With PET-OMAD-S (machine-learned potential), we obtain for Ag2In2Sn in Cm a unit cell volume (Z = 2) of 215.6 Å³.

Calculations on TiTaOs2 in Fm-3m, #225 with r²SCAN yield a cell volume V (Z = 4) of 244.6 Å³.

Calculations on Li4Be2SnGe in P-4m2 with HSE yield a unit cell volume of 107.3 Å³ and a number of atoms in the cell of 8.

Calculations on μ-Ta7Co6 with PET-MAD-S 1.6 (machine-learned potential) yield a unit-cell volume (hexagonal axes, 39 atoms) of 550.1 Å³.

Calculations on HfSiC2 in P3m1, #156 with MACE-MPA-0 (machine-learned potential) yield a unit cell volume (Z = 2) of 106.3 Å³.

Calculations on SnGe4 in R3m, #160 with HSE yield a unit cell volume (hexagonal axes) of 759.1 Å³, a number of formula units Z of 6 and a volume per atom of 25.30 Å³.

Calculations on TaN in P63/mmc with GGA-PBEsol yield a volume of the conventional unit cell of 42.49 Å³, a number of atoms in the cell of 4 and a volume per atom of 10.62 Å³.

Calculations on Ba2CuSi2O7 in P-421m, #113 with SevenNet-l3i5 (machine-learned potential) yield a volume of the unit cell (24 atoms) of 379.6 Å³.

With r²SCAN, we obtain for FeRuSi8 in Cmmm a volume of the unit cell (20 atoms) of 296.7 Å³.

Calculations on LiBF4 in P31 with r²SCAN yield a unit cell volume (18 atoms) of 268.4 Å³ and a volume per atom of 14.91 Å³.

Calculations on Ga3SbAs2 in P3m1, #156 with GGA-PBEsol yield a cell volume (Z = 1) of 147.8 Å³.

Calculations on RuO2 in P42/mnm, #136 with GGA-PBEsol yield a volume of the unit cell (6 atoms) of 61.68 Å³ and a volume per atom of 10.28 Å³.